{"compound": "rhombohedral LaGdO2", "space_group": "R-3m", "method": "r2SCAN", "unscreened plasma energy of free electrons [eV]": 3.41, "lowest plasmon [eV]": 14.10, "plasmonic quality −ε1/ε2 at 633 nm": 1.3, "sunlight absorbed by an opaque piece [%]": 34, "daylight through a 10 nm film [%]": 57, "mean interband ε2 from 800 to 2500 nm": 37}
{"compound": "monoclinic CeHCl5", "space_group": "C2/c", "method": "HSE06", "calculated band gap [eV]": 2.91}
{"compound": "rhombohedral barium cyanamide", "space_group": "R-3m", "method": "r2SCAN", "electron effective mass [m_e]": 0.59}
{"compound": "InGaSn2S5", "space_group": "Cmc21", "method": "r²SCAN+rVV10", "field gradient Vzz (In) [×10²¹ V/m²]": 3.22, "field gradient's asymmetry (In)": 0.18, "quadrupole coupling size (In) [MHz]": 60.2, "highest NQR line (In) [MHz]": 10.0, "field gradient Vzz (Ga) [×10²¹ V/m²]": -3.70, "field gradient's asymmetry (Ga)": 0.38}
{"compound": "tetragonal SrMgSn3", "space_group": "I-4m2", "method": "r2SCAN", "permittivity at 633 nm (ε1)": 2.8, "permittivity at 633 nm (ε2)": 25}
{"compound": "hexagonal LaCo3Cu2", "space_group": "P6/mmm", "method": "HSE06", "remark": "doubtful: the average over energy may be far from the value at the Fermi level itself, and can even change the other way", "density of states within about 0.4 eV of the Fermi level [states/eV per atom]": 0.282}
{"compound": "Ge2SiF8", "space_group": "C2/m", "method": "r²SCAN + spin-orbit coupling", "valence spin splitting [meV]": 0.00, "valence spin splitting coefficient α [eV Å]": 0.00, "conduction spin splitting [meV]": 0.00, "conduction spin splitting coefficient α [eV Å]": 0.00}
{"compound": "orthorhombic Ru5Ga6", "space_group": "Immm", "method": "r2SCAN", "volume [Å³/atom]": 14.4}
{"compound": "CuZnMo2O8", "space_group": "P1", "method": "r²SCAN+U", "formation energy [eV/atom]": -1.71}
{"compound": "Ba2Ni5Ga4", "space_group": "Fmmm", "method": "r2SCAN", "plasma frequency [eV]": 2.75, "rms Fermi velocity [×10⁵ m/s]": 3.03, "resistivity times mean free path [×10⁻¹⁶ Ω m²]": 22.0, "lowest plasma frequency [eV]": 2.15, "highest plasma frequency [eV]": 3.51, "resistivity times mean free path along best axis [×10⁻¹⁶ Ω m²]": 14.5}
{"compound": "orthorhombic CBrN", "space_group": "Pmmn", "system": "(010) biaxial strain, ε = +0.8%", "method": "HSE06+D3", "volume [Å³/atom]": 24.1}
{"compound": "monoclinic CsTeSe3", "space_group": "P2_1/c", "system": "Br-on-Se substitution (Br(Se)), site multiplicity 4, Wyckoff letter e, coordinates 0.35 0.01 0.71", "method": "HSE06", "remark": "further charges may be stable", "transition level above valence band (+1/-1) [eV]": 0.43, "transition level below conduction band (+1/-1) [eV]": 0.87}
{"compound": "monoclinic USn2Cl8", "space_group": "C2/m", "method": "r²SCAN+rVV10", "energy above hull [meV/atom]": 42, "cohesive energy [eV/atom]": 3.76, "density [g/cm³]": 3.79, "formation energy with spin-orbit coupling [eV/atom]": -1.623}
{"compound": "tetragonal NaY3Sc4Si3Te", "space_group": "P4/nmm", "method": "r2SCAN", "bulk modulus [GPa]": 65}
{"compound": "Ga-ended 211 MAX-structured Ti2GaC(0001) covered by Cu3Au(111)", "method": "r²SCAN+rVV10", "work of separation [J/m²]": 2.81, "work of adhesion (at most twice the metal's surface energy) [J/m²]": 2.81, "contact angle [degrees]": 43.6, "spacing [Å]": 1.98}
{"compound": "rhombohedral Mg2TiSnO6", "space_group": "R3", "system": "evaluated at temperature T = 600 K", "method": "r2SCAN", "lattice thermal conductivity (a) [W/(m K)]": 4.8, "lattice thermal conductivity (b) [W/(m K)]": 4.8, "lattice thermal conductivity (c) [W/(m K)]": 5.1}